Sc2Cr4Ga3C3 (C2/c) | r²SCAN | unit cell volume 604.3 Å³ | number of formula units Z 4 | volume per atom 12.59 Å³